DFT results

Formula; Space group; Method; Result
Bi2ZnBa2; #72; r2SCAN+rVV10; "RMS atomic displacement (Bi, a axis, 298 K) 0.116 Å; root-mean-square displacement of bismuth atoms along b at 298 K 0.113 Å; Bi c-axis RMS displacement at 298 K 0.109 Å"
InCrB2O6; #148; r2SCAN+U; "In c-axis RMS displacement at 298 K 0.060 Å; rms vibrational amplitude of indium in a direction perpendicular to c at 298 K 0.059 Å; Cr c-axis RMS displacement at 298 K 0.057 Å; rms vibrational amplitude of chromium in a direction perpendicular to c at 298 K 0.052 Å; B c-axis RMS displacement at 298 K 0.071 Å; rms vibrational amplitude of boron in a direction perpendicular to c at 298 K 0.060 Å"
hexagonal ZrO; -; r²SCAN; "Zr c-axis RMS displacement at 298 K 0.049 Å; rms vibrational amplitude of zirconium in a direction perpendicular to c at 298 K 0.051 Å; O c-axis RMS displacement at 298 K 0.066 Å; rms vibrational amplitude of oxygen in a direction perpendicular to c at 298 K 0.063 Å"
Sr3P6O6N8; #147; r²SCAN; "N c-axis RMS displacement at 298 K 0.083 Å; rms vibrational amplitude of nitrogen in a direction perpendicular to c at 298 K 0.076 Å"
Pt3CrO8; P63mc; r²SCAN; "Pt c-axis RMS displacement at 298 K 0.061 Å; rms vibrational amplitude of platinum in a direction perpendicular to c at 298 K 0.048 Å; Cr c-axis RMS displacement at 298 K 0.061 Å; rms vibrational amplitude of chromium in a direction perpendicular to c at 298 K 0.059 Å; O c-axis RMS displacement at 298 K 0.076 Å; rms vibrational amplitude of oxygen in a direction perpendicular to c at 298 K 0.068 Å"
UO2(H2PO2)2·H2O; #14; r2SCAN+rVV10; "RMS atomic displacement (P, a axis, 298 K) 0.158 Å; root-mean-square displacement of phosphorus atoms along b at 298 K 0.139 Å; P c-axis RMS displacement at 298 K 0.142 Å; RMS atomic displacement (O, a axis, 298 K) 0.177 Å; root-mean-square displacement of oxygen atoms along b at 298 K 0.148 Å; O c-axis RMS displacement at 298 K 0.168 Å"
LiTa3O8; C2/c; r²SCAN; "RMS atomic displacement (O, a axis, 298 K) 0.079 Å; root-mean-square displacement of oxygen atoms along b at 298 K 0.079 Å; O c-axis RMS displacement at 298 K 0.076 Å"
Tl2CS3; #15; r2SCAN+rVV10; "RMS atomic displacement (S, a axis, 298 K) 0.191 Å; root-mean-square displacement of sulfur atoms along b at 298 K 0.160 Å; S c-axis RMS displacement at 298 K 0.170 Å"